Simulation summary

According to r²SCAN+rVV10, Ba2CdBiAs (space group Cmc21) has an energy above the convex hull of 3 meV/atom, a cohesive energy of 3.33 eV/atom, a D$_{calc}$ of 6.25 g/cc and a spin-orbit-corrected formation energy per atom of -1.053 eV/atom.

At the r²SCAN+rVV10 level, (2,2'-bipyridine)tetrachloroplatinum(IV) (space group No. 2) shows an energy above the convex hull of 276 meV/atom, a cohesive energy of 4.82 eV/atom, a D$_{calc}$ of 2.50 g/cc and a spin-orbit-corrected formation energy per atom of -0.148 eV/atom.